Crystal	Functional	Maximum eigenvalue of the hole effective-mass tensor [mₑ]	VB1–VB2 splitting at the VBM [eV]	Minimum interband spacing to the next-higher band over near-edge electron states [eV]	Minimum splitting between the top two valence bands near the VBM [eV]	Absolute CBM offset between spin channels [eV]	Splitting between the spin-up and spin-down valence band maxima [eV]
cubic CdO2	r2SCAN+rVV10	1.21	0.00	1.07	0.00	0.00	0.00